crystal & space group & system & theory & dilatation ΔV/V [%] \\
\hline
AlGaCu2O4 & P-3m1 & at 4 GPa & r2SCAN & -2.195 \\
CS14 & R-3m & at 0.5 GPa & HSE06+D3 & -6.775 \\
tetragonal yttrium orthoniobate & I41/a & at 3 GPa & r2SCAN & -2.052 \\
1T-platinum disulphide & - & at 3 GPa & r²SCAN+D3(BJ) & -7.763 \\